As4Ho3Sc in No. 221 / r²SCAN (remark: 4f moments left out) / magnetic moment: 0.00 μB per formula unit